Simulation summary

1. AgZn2GaS4 (I-42m): r2SCAN rms atomic displacement of silver per Cartesian direction at 0 K 0.051 angstrom, rms atomic displacement of zinc per Cartesian direction at 0 K 0.049 angstrom, rms atomic displacement of gallium per Cartesian direction at 0 K 0.043 angstrom, rms atomic displacement of sulfur per Cartesian direction at 0 K 0.050 angstrom
2. Bi5Al3Cl12 (R-3c): r2SCAN+rVV10 bulk modulus B_0 20 GPa
3. RbMnS2 (I-4m2), constrained to the RbMnSe2 lattice: LDA total magnetic moment per atom 0.97 μB/atom
4. Cs3CeU2S6 (C2/m): HSE06 computed E_g 0.88 eV
5. Tl2PtAs2S6 (P-3): r2SCAN+rVV10 volume 23.4 Å3/atom
6. wolframite-type ScNbO4 (P2/c), Ru substituting for Sc, 1 in 4: r2SCAN energy of substitution 7.97 eV
7. LaY2Ni4In2 (C2/m): r2SCAN computed E_g 0.00 eV
8. TlTmGeCl6 (P312): r2SCAN+rVV10 energy separation between the two highest valence bands 1.12 eV
9. Al4Cr2O9 (10-10) surface (P-3c1), outermost layer O, subsurface Al2O2: r2SCAN+U occupied surface-state energy relative to the VBM 0.90 eV, depth of empty surface states below the conduction band minimum 0.62 eV, half the trace of the surface stress tensor (tensile positive) -0.4 N/m
10. barium trisulfide (BaS3) (P-421m): G0W0@r2SCAN computed minimum direct G0W0 band gap without excitonic effects 3.03 eV
11. CsPt4O8 (R-3m): r2SCAN density of states at the Fermi level 0.53 per eV per atom
12. NiCuAu (Cmcm): r2SCAN mean ε2 over 800–2500 nm (interband only, no Drude term) 34